At the DFT (r2SCAN) level, GdCu₄Ag [F-43m, cubic] shows a ⟨q_Bader⟩(Gd) of 1.51 e, a ⟨q_Bader⟩(Cu) of -0.28 e and a ⟨q_Bader⟩(Ag) of -0.39 e.
At the DFT (r2SCAN) level, Zr4IrAl [I422] shows a modulus of elasticity in shear of 35.5 GPa, a Young's modulus (Y) of 97.4 GPa, a Poisson coefficient of 0.37, a density of 7.97 g/cc, a bulk modulus −V(∂P/∂V) of 128 GPa and an elastic anisotropy index Aᵁ of 0.32.
According to DFT (r2SCAN), Ca₁₁Fe₂N₁₀ [Cm, monoclinic] (at 300 K) has a phonon frequency at which cumulative κ_lat reaches 50% of the total of 57 cm-1 and a phonon frequency at which cumulative κ_lat reaches 90% of the total of 182 cm-1.
At the r²SCAN+rVV10 level, orthorhombic InPO₄ (010) with a cubic CaO (100) overlayer shows a work of separation of 0.587 J/m^2, a shortest interatomic distance across the interface of 2.29 Å and a potential step due to the interface dipole of -2.35 eV.
At the DFT (r2SCAN) level, VRh₄Pt [Cmmm, orthorhombic] shows a modulus of elasticity in shear of 152 GPa, a Young's modulus (Y) of 386 GPa, a Poisson coefficient of 0.27, a density of 13.2 g/cc, a bulk modulus −V(∂P/∂V) of 276 GPa and an elastic anisotropy index Aᵁ of 0.39.
According to r²SCAN with HSE06 band edges, Al on Mg's site in CaMg3SiN4 [I41/a] (site 16f at 0.03 0.09 0.56, in the growth that favours it most) has a defect formation energy E^f for a mid-gap Fermi level of -0.22 eV.
At the HSE06 + spin-orbit coupling level, electrons in Pb₂OF₂ [P4₂/nmc, tetragonal] shows a S (900 K, doping 1e+18 cm⁻³) of -570 μV K⁻¹, a S (900 K, doping 1e+19 cm⁻³) of -372 μV K⁻¹, a S (900 K, doping 1e+20 cm⁻³) of -186 μV K⁻¹ and a S (900 K, doping 1e+21 cm⁻³) of -57 μV K⁻¹.
According to DFT (r2SCAN), YSc2Ni2 [P4/mbm] has a zz component of the Y electric-field-gradient tensor in its principal axis system of 3.43 ×10²¹ V/m², an EFG asymmetry parameter η at the Y site of 0.00, a zz component of the Sc electric-field-gradient tensor in its principal axis system of 3.47 ×10²¹ V/m², an EFG asymmetry parameter η at the Sc site of 0.57, a magnitude of e²qQ/h at the Sc site of 18.5 MHz and a frequency of the uppermost Sc NQR line of 3.82 MHz.
At the DFT (r2SCAN) level, Mn₂AlGe [I4/mmm, tetragonal] shows a maximum local magnetic moment of 3.23 μ_B, a magnetisation μ0M of 0.00 T, a magnitude of the spin polarisation of the Fermi-level density of states of 0.00 % and an energy change from FM to the most stable non-FM ordering of -110 meV per magnetic atom.
According to DFT (r2SCAN), Mn₂Al₅ [C2/m, monoclinic] has a net spin moment of 0.00 μB/atom.
According to DFT (r2SCAN), GeTe₂(111) surface [Fdd2, orthorhombic] has a surface energy σ of 0.10 J/m^2.
According to DFT (r2SCAN), La₂Cu₄InGe₃ [P-4m2, tetragonal] has a 4p-projected local density of states at the Fermi level per eV per germanium atom of 0.36.
According to HSE06 + spin-orbit coupling, holes in Ba3CaTa2O9 [P-3m1] has a S (300 K, doping 1e+18 cm⁻³) of 748 μV K⁻¹, a S (300 K, doping 1e+19 cm⁻³) of 550 μV K⁻¹, a S (300 K, doping 1e+20 cm⁻³) of 353 μV K⁻¹ and a S (300 K, doping 1e+21 cm⁻³) of 165 μV K⁻¹.
At the TASK level, HBO2 [C2] shows a computed TASK band gap indirectness (E_dir − Eg) of 0.65 eV.
According to r²SCAN+rVV10, RbHgAsCl₆ [P312, trigonal] has a number of 4p electrons per arsenic atom in filled states of 2.2, a number of 3p electrons per chlorine atom in filled states of 5.5 and a chlorine 3p band centre (filled states only, valence band top at zero) of -1.90 eV.
At the r²SCAN+U shifted to the HSE06 gap level, Ca₆Co₃FeO₁₂ [C2, monoclinic] shows a b-axis refractive index at 589 nm of 2.11, a 589 nm refractive index for polarization 34° off the c-axis of 2.11 and a n (λ = 589 nm, E at 37° to a) of 2.37.
According to HSE06 + spin-orbit coupling, electrons in CaGeF6 [R-3] has a S (300 K, doping 1e+18 cm⁻³) of -438 μV K⁻¹, a S (300 K, doping 1e+19 cm⁻³) of -245 μV K⁻¹, a S (300 K, doping 1e+20 cm⁻³) of -87 μV K⁻¹ and a S (300 K, doping 1e+21 cm⁻³) of -20 μV K⁻¹.
According to DFT (r2SCAN), LaRu₂Ge₂B [P4/mmm, tetragonal] has a number of 4s electrons per germanium atom in filled states of 1.3, a centroid of the occupied Ge 4s PDOS (EF = 0) of -9.53 eV, a number of 4p electrons per germanium atom in filled states of 2.6, a centroid of the occupied Ge 4p PDOS (EF = 0) of -3.75 eV, a number of 2p electrons per boron atom in filled states of 2.1 and a centroid of the occupied B 2p PDOS (EF = 0) of -4.46 eV.
According to DFT (PBEsol), Nb4CuAl [I422] has a stiffness matrix element C33 of 263.9 GPa, a stiffness matrix element C44 of 102.7 GPa, an isotropic Poisson ratio (VRH) of 0.301, a polycrystalline longitudinal sound velocity of 6.037 km s⁻¹, a shear sound speed (polycrystalline) of 3.223 km s⁻¹ and a Debye temperature derived from elastic moduli of 422.5 K.
According to DFT (r2SCAN), Hf₂VGe₂ [P4/mbm, tetragonal] has a maximum ρλ over the transport axes of 39.5 ×10⁻¹⁶ Ω m².
According to r²SCAN+rVV10, C₁₀H₂₃N₂O₂PS₂ [P-1, triclinic] has a ⟨q_Bader⟩(C) of 0.19 e, a ⟨q_Bader⟩(H) of 0.07 e, a ⟨q_Bader⟩(P) of 3.34 e, a ⟨q_Bader⟩(O) of -1.37 e, a ⟨q_Bader⟩(N) of -1.45 e and a ⟨q_Bader⟩(S) of -0.56 e.
According to r²SCAN+rVV10 with HSE06 band edges, P on Si's site in orthorhombic SiSe2 [Ibam] (in the growth that favours it most) has a defect formation energy E^f for a mid-gap Fermi level of 0.90 eV.
At the DFT (r2SCAN) level, NiFeS₄(10-2) surface [P2₁/c, monoclinic] (remark: may be polar) shows a surface energy σ of 0.96 J/m^2.
At the r²SCAN+U level, 2H-BaMnO₃ [P6₃/mmc, hexagonal] shows an ab-plane effective electron mass of 2.2 m_0 and an effective mass of electrons along the crystallographic c axis of 1.1 m_0.